Simulation summary

Crystal & Symmetry & System & Functional & Remark & Tensile surface stress averaged over directions [N/m] \\
\hline
(010) calcium triphosphide surface & P$\bar{1}$ & Ca-terminated, with 2 P beneath & DFT-r2SCAN & - & -0.8 \\
(103) Pt$_{2}$Mg$_{2}$Ba surface & I4/mmm & Mg-terminated, with Pt beneath & DFT-r2SCAN & - & 0.7 \\
(001) Zn$_{2}$CdMgSe$_{4}$ surface & I$\bar{4}$2m & terminated by half a layer of Zn, with 2 Se beneath & r²SCAN+rVV10 & - & -0.2 \\
(10$\bar{1}$0) Pt$_{2}$YB surface & P6$_{2}$22 & terminated by half a layer of YB, with 2 Pt beneath & DFT-r2SCAN & - & 1.6 \\
(120) Bi$_{6}$Al$_{2}$Ca$_{5}$ surface & Pbam & terminated by half a layer of Ca, with CaBi beneath & r²SCAN+rVV10 & - & 0.4 \\
Zn2SnGeN4 & Pmn21 & (110) surface, ending in GeN over ZnN & DFT-r2SCAN & - & -0.9 \\
(001) ordered GeTe$_{0.75}$S$_{0.25}$ surface & P2/c & Ge-terminated, with Ge and Te$_{3}$S beneath & r²SCAN+rVV10 & - & 0.3 \\
(010) SnFeAg$_{2}$Se$_{4}$ surface & Pmn2$_{1}$ & terminated by 2 Se, with 2 Ag beneath & r²SCAN+rVV10 & - & 0.3 \\
(010) GaCuTeSe surface & Cc & GaTeSe-terminated, with Cu beneath & r²SCAN+rVV10 & - & 0.6 \\
(10$\bar{1}$1) Zn$_{17}$Ho$_{2}$ surface & R$\bar{3}$m & terminated by half a layer of Zn, with 2 Zn beneath & DFT-r2SCAN & - & 1.0 \\
(101) ZnBa$_{2}$N$_{2}$ surface & I4/mmm & Ba-terminated, with N beneath & DFT-r2SCAN & The ionisation energy lies outside the usual range, so it may be wrong & 0.8 \\
(201) Fe$_{2}$GdBaO$_{5}$ surface & Pmma & terminated by half a layer of Ba, with 2 O beneath & r²SCAN+U & - & 2.1 \\
(01$\bar{1}$2) L11 AgPt surface & - & AgPt-terminated, with AgPt beneath & DFT-r2SCAN & - & 3.1 \\
HgCdTe2 & R3m & (11-20) surface, ending in HgCdTe2 over HgCdTe2 & r²SCAN+rVV10 & - & 0.4 \\
Ca2InRhO6 & P21/c & (010) surface, ending in O over O & DFT-r2SCAN & - & 0.0 \\
LiAlCl4 & P21/c & (100) surface, ending in Cl over Li & DFT-r2SCAN & - & 0.0 \\
(010) alpha-sodium antimony disulfide surface & - & Na-terminated, with Sb beneath & DFT-r2SCAN & - & 0.2 \\
(10$\bar{1}$0) In$_{4}$Li$_{5}$ surface & P$\bar{3}$m1 & Li$_{2}$In-terminated, with LiIn$_{2}$ beneath & DFT-r2SCAN & - & 0.6 \\
(010) wurtzite-stannite copper zinc silicon sulfide surface & - & Cu$_{2}$S$_{2}$-terminated, with SiS beneath & DFT-r2SCAN & - & -0.1 \\
(100) Ga$_{2}$Ni$_{4}$La$_{3}$ surface & C2/m & terminated by half a layer of La, with Ni beneath & DFT-r2SCAN & - & 0.7 \\
(100) copper hydroxide fluoride surface & P2$_{1}$/c & H-terminated, with F beneath & r²SCAN+rVV10 & - & 0.1 \\
(110) Ni$_{2}$SrB$_{2}$ surface & Cmcm & terminated by 2 B, with SrNi$_{2}$ beneath & DFT-r2SCAN & - & 1.3 \\
Hf2NiP & P21/m & (10-1) surface, ending in 2 Hf over NiP & DFT-r2SCAN & - & 1.5 \\
(100) Mo$_{2}$Si surface & I4/mcm & Mo-terminated, with Si beneath & DFT-r2SCAN & - & 2.6 \\